According to DFT (r2SCAN), hexagonal Ga₂Ni₃Y (P6/mmm) has an EFG tensor eigenvalue V_zz for Ga of -8.66 ×10²¹ V/m², a η_Q(Ga) of 0.56, a Ga quadrupolar coupling constant C_Q (absolute value) of 35.8 MHz and a highest NQR transition frequency for Ga of 18.8 MHz.
According to DFT (r2SCAN), Ca2MgTeO6 (C2/m) has an elastic constant C44 of 69.3 GPa, an elastic constant C55 of 79.1 GPa, an elastic constant C66 of 50.7 GPa, an elastic constant C15 of -15.2 GPa, an elastic constant C25 of -2.4 GPa and an elastic constant C35 of -20.3 GPa.
At the DFT (r2SCAN) level, rhombohedral S₂ScY (R-3m) shows a C_abs/V of a small sphere in water (400–700 nm) of 63 μm²/μm³ and a C_abs/V of a small sphere in water (700–1350 nm) of 3.0 μm²/μm³.
At the r²SCAN+rVV10 level, Sc5Te4Se4 (P2/c) shows a ρ_calc of 4.93 g/cm³, a cohesive energy of 4.78 eV per atom and a density of states at the Fermi level of 0.317 per eV per atom.
According to r²SCAN+rVV10, Pm-3m RuAl(110) on R-3m Ba₂NF(10-14) (remark: this method failed a lab check: work of separation) has a work of separation (WoS) of 1.57 J m-2.
At the DFT (r2SCAN) level, hexagonal Ce₃CuS₇Si (P6₃) (for T = 300 K) shows a grain-interior phonon thermal conductivity parallel to a at 100 nm grain size of 1.3 W m⁻¹ K⁻¹, a phonon thermal conductivity in the b direction inside one 100 nm grain of 1.3 W m⁻¹ K⁻¹ and a κ_L along c in a single 100 nm grain of 1.9 W m⁻¹ K⁻¹.
At the r²SCAN+rVV10 shifted to the HSE06 gap level, trigonal Ag₂As₂BaSr (P-3m1) shows a calculated blueshift of the absorption onset from the bandgap of 0.03 eV, a direct absorption edge (α = 10 μm⁻¹) of 1.93 eV, an α_dir(589 nm) of 18 per μm and an ideal PCE at 0.5 μm absorber thickness (direct transitions only) of 17.4 %.
At the DFT (r2SCAN) level, orthorhombic O₉P₃Y (C222₁) shows a B/G ratio of 2.11, a speed of sound (longitudinal) of 6.40 km s⁻¹, a transverse acoustic velocity of 3.45 km s⁻¹, an average sound velocity of 3.85 km s⁻¹, a characteristic Debye temperature Θ of 492 K and a minimum phonon thermal conductivity of 1.4 W m⁻¹ K⁻¹.